hybrid DFT (HSE06) run on C16H12Br2N4O (Fdd2, #43) finished: computed minimum direct band gap = 3.90 eV, computed energy gap including spin-orbit interaction = 3.78 eV
DFT (r2SCAN) run on V2Pd3Pt4 (C2/m, #12) finished: ω_p = 2.68 eV, Fermi velocity v_F (rms) = 2.18 ×10⁵ m/s, ρ_0λ product = 16.6 ×10⁻¹⁶ Ω m², minimum unscreened plasma frequency = 2.25 eV, plasma frequency along the direction where it is highest = 3.33 eV, ρ_0λ along the best axis = 11.1 ×10⁻¹⁶ Ω m²
DFT (r2SCAN) run on CaMg5Se6 (C2/m, #12) finished: elastic constant C44 = 41.4 GPa, elastic constant C55 = 43.0 GPa, elastic constant C66 = 41.6 GPa, elastic constant C15 = -0.1 GPa, elastic constant C25 = -0.6 GPa, elastic constant C35 = -0.5 GPa
r2SCAN+rVV10 run on In3AsS3 (Cm, #8) finished: average on-site harmonic force constant for indium = 153 N/m, average on-site harmonic force constant for arsenic = 172 N/m, average on-site harmonic force constant for sulfur = 119 N/m
DFT (LDA) run on RePt3 (I4/mmm) finished: lowest optical-branch frequency at the BZ center (negative for an imaginary mode) = 123.5 cm⁻¹
DFT (r2SCAN) run on gallium mononitride, gallium vacancy diffusion, wurtzite, -3 charge state (remark: not checked against measurements) finished: energy barrier of the second-shortest elementary jump (3.18 Å) = 2.06 eV
HSE06+SOC run on HfZrTiNi2Pd2As4 (Pm, #6) finished: Seebeck coefficient S of the undoped material at 300 K along the principal axis of lowest conductivity = -6 uV/K, Seebeck coefficient S of the undoped material at 600 K along the principal axis of lowest conductivity = -16 uV/K, Seebeck coefficient S of the undoped material at 900 K along the principal axis of lowest conductivity = -32 uV/K
DFT (PBEsol) run on Fr2NbSeBr5 (100) (I4mm, #107), 11.3 Å slab finished: valence band maximum below the vacuum level = 6.0 eV
DFT (r2SCAN) run on HfTaPt4 (C2/m) finished: reflectance (λ = 450 nm) = 47 %, reflectance (λ = 550 nm) = 43 %, reflectance (λ = 633 nm) = 42 %, reflectance (λ = 650 nm) = 42 %
DFT (r2SCAN) run on Ti6NiTe2 (P-62m, #189) finished: reflectance (λ = 450 nm) = 51 %, reflectance (λ = 550 nm) = 49 %, reflectance (λ = 633 nm) = 56 %, reflectance (λ = 650 nm) = 57 %
DFT (r2SCAN) run on Gd2Hf2O7 (Fd-3m) finished: Gd phonon band center = 110 cm⁻¹, Hf phonon band center = 161 cm⁻¹, O phonon band center = 418 cm⁻¹
LDA+SOC run on RhCu (Pm-3m) finished: net magnetization = 0.0 μ_B/atom
r2SCAN+rVV10 run on beta-selenious anhydride finished: E_above_hull = 0.0 meV atom⁻¹, atomization energy per atom = 3.55 eV atom⁻¹, density = 4.41 g/cc; vs experiment: SeO2 (selenolite, P42/mbc): density 4.16 g/cm³ (calculated from X-ray cell)
DD-RSH-CAM run on CdAlSbTe (R3m, #160), antimony-site carbon finished: (0/-) defect level above the top of the valence band = 0.05 eV, (0/-) defect level below the bottom of the conduction band = 1.92 eV
DFT (LDA) run on Ge2Bi2S5 (P-3m1, #164) finished: enthalpy of formation = -0.4 eV atom⁻¹
DFT (r2SCAN) run on Hf3SnC2 (P63/mmc) finished: absorption cross section per unit volume of a small sphere in water from 400 to 700 nm = 15 μm²/μm³, absorption cross section per unit volume of a small sphere in water from 700 to 1350 nm = 5.7 μm²/μm³